r2SCAN gives amorphous calcium-zirconium-silicon-boron (54 at.% Ca, 7 at.% Zr, 15 at.% Si and 24 at.% B) (remark: a learned potential made the glass) a KG electrical resistivity at 300 K of 329 μΩ·cm.
r2SCAN gives amorphous molybdenum-boron (72 at.% Mo and 28 at.% B) (remark: a learned potential made the glass) a KG electrical resistivity at 300 K of 141 μΩ·cm.
r2SCAN gives amorphous magnesium-zinc-silver (70 at.% Mg, 27 at.% Zn and 3 at.% Ag) (remark: a learned potential made the glass) a KG electrical resistivity at 300 K of 48.7 μΩ·cm.